Calculated properties

Q: What does LDA give for RbCrS₂ (No. 160) (under biaxial strain of +2% in the (101̄0) plane, other dimensions fixed)?
A: The calculated band gap is 0.81 eV.

Task: estimate the r²SCAN result for NbMo₃B₄ (No. 38).
Answer: field gradient Vzz (Nb) -0.83 ×10²¹ V/m², field gradient's asymmetry (Nb) 0.94, quadrupole coupling size (Nb) 6.44 MHz and highest NQR line (Nb) 0.991 MHz

Q: What does r2SCAN+rVV10 give for ordered Ba₀.₅Sr₀.₅CO₃ (No. 11)?
A: The calculated band gap is 5.12 eV.

Q: What does r²SCAN give for SrMgPt2Zn (I-4m2)?
A: The volume is 20.5 Å³/atom.

Q: What does r²SCAN give for HfTa₅Mn₄ (No. 123)?
A: The mean interband ε2 from 800 to 2500 nm is 30.

Q: What does HSE give for Na₂TlAcBr₆ (No. 146)?
A: The calculated band gap is 4.98 eV.

Q: What does HSE12s give for Y₃Hg₂In (No. 123)?
A: The density of states within about 0.4 eV of the Fermi level is 0.611 states/eV per atom.

Q: What does r²SCAN give for Dy₃SnC (No. 221)?
A: The reflectance (450 nm) is 37 %, the reflectance (550 nm) is 46 %, the reflectance (633 nm) is 49 % and the reflectance (650 nm) is 49 %.